Simulation summary

formula  symmetry  functional  atomic volume [Å³ per atom]
Li₁₀PbHg₅Sn₄Te₂₀  I222, No. 23  r2SCAN+rVV10  32.4
Ba2Au4GaGe3  P-4m2  DFT (r2SCAN)  22.7